crystal & space group & system & functional & result \\
\hline
lanthanum aluminate (11$\bar{2}$0) (rhombohedral perovskite structure)–indium(101) interface & - & - & r2SCAN+rVV10 with HSE06 band edges & Φ$_{Bn}$ 1.25 eV \\
rutile magnesium fluoride & P4$_{2}$/mnm & oxygen substitutional on fluorine (OF) & r2SCAN with HSE06 band edges & zero-phonon line for hole capture in charge state -1 5.16 eV; relaxation energy for hole capture in charge state -1 1.76 eV; mean energy of the phonons coupled to hole capture by a centre of charge -1 62 meV; lower-bound estimate of the Huang–Rhys parameter S for hole trapping in charge state -1 28.2; classical hole capture barrier (q = -1) 1.63 eV; luminescence band maximum for radiative capture of a hole by the defect with charge -1 3.39 eV \\